Computed values

DFT-r2SCAN predicts that CaGeS2 (Pmn21) has a m_e* of 0.43 m₀.
r2SCAN+rVV10 predicts that LiCs₂HSe (Amm2) has a m_e* of 0.72 m₀.
r2SCAN+rVV10 gives ErNaK₂Br₆ (P2₁/c) a m_e* of 7.20 m₀.
r2SCAN+U gives NiBiSbO₆ (P4₂nm) a m_e* of 0.25 m₀.
SOGGA predicts that RaBaSe2 (R-3m) has a m_e* of 0.40 m₀.
r2SCAN+rVV10 gives Tl₂CO₃ (C2/m) a m_e* of 0.59 m₀.
SOGGA predicts that SrRaSe₂ (R-3m) has a m_e* of 0.39 m₀.
r2SCAN+rVV10 predicts that C₄H₁₅NO₁₂Si₅ (P2₁) has a m_e* of 0.57 m₀.
DFT-r2SCAN predicts that Pu₂LaLi₃S₆ (C2/m) has a m_e* of 29.00 m₀.
HSE03 predicts that SrLi₂Se₂ (P-3m1) has a m_e* of 0.60 m₀.
HISS predicts that V₂Se₅ (Pmmn) has a m_e* of 0.45 m₀.
DFT-r2SCAN gives In₃Ru (P4₂/mnm) a m_e* of 1.20 m₀.
r2SCAN+U gives Ba2Fe7O18 (P-1) a m_e* of 2.10 m₀.
vdW-DF3-opt2 gives BiIn₂Pt₄Ti₄Sb (I-4) (remark: doubtful) a m_e* of 0.68 m₀.
DFT-r2SCAN gives MgSO₃ (P2₁/c) a m_e* of 4.40 m₀.
r2SCAN+rVV10 predicts that CuBaPS₄ (I-4) has a m_e* of 2.00 m₀.
vdW-DF2 gives AuAg₂Na₃C₆ (C2/m) a m_e* of 0.37 m₀.
DFT-HSE06 predicts that cubic perovskite HfPbO₃ has a m_e* of 0.28 m₀.
DFT-r2SCAN gives U₂FeSe₅ (C2/c) a m_e* of 11.00 m₀.
r2SCAN+D3(BJ) predicts that K2AgAuO2 (C2/m) has a m_e* of 0.91 m₀.
r2SCAN+rVV10 gives Ta2VSe2S4 (Cm) a m_e* of 4.50 m₀.
TASK gives LaSeCl (F-43m) (remark: doubtful) a m_e* of 6.47 m₀.
r2SCAN+rVV10 gives GaAlS₂Te (Imm2) (1/1 superlattice) a m_e* of 0.37 m₀.
rVV10 predicts that ZnMg₂I₆ (C2/m) has a m_e* of 0.76 m₀.
DFT-r2SCAN predicts that SrBaSb₂O₄Cl₂ (Amm2) has a m_e* of 0.78 m₀.
r2SCAN+rVV10 predicts that Cs2NpI2Br4 (I4/mmm) has a m_e* of 5.00 m₀.
DFT-r2SCAN gives CaAl2Si3O10 (Cc) a m_e* of 0.54 m₀.
r2SCAN+U gives U₃Ba₄O₁₀ (C2) a m_e* of 2.30 m₀.
PBEsol+D3(BJ) predicts that ordered In₀.₅Al₀.₅Cl₃ (C2) has a m_e* of 0.71 m₀.
DFT-r2SCAN gives MnKS₂ (C2/c) a m_e* of 1.40 m₀.
DFT-r2SCAN predicts that Sr2CuRh3O8 (Cm) has a m_e* of 15.00 m₀.
DFT (LDA) predicts that AuAg₂LiNa₂C₆ (C2) has a m_e* of 0.31 m₀.